Simulation summary

1. MnBiRu2O6 (space group R3): CHGNet 0.3.0 (machine-learned potential) (remark: doubtful: it relaxed to a cell whose proportions differ from the given one's by over 8%) volume of the conventional unit cell (hexagonal axes) 358.7 Å³, number of atoms in the cell 30, volume per atom 11.96 Å³
2. Co2Cr2O8Sr (space group R-3): PBE+U volume of the conventional unit cell (hexagonal axes, 39 atoms) 477.8 Å³
3. F4Tl2Zn (space group I4/mmm): r2SCAN meta-GGA volume of the conventional unit cell 234.5 Å³, number of formula units Z 2
4. AsAuPt6 (space group Fm-3m): SCAN+rVV10 volume of the conventional unit cell (32 atoms) 485.1 Å³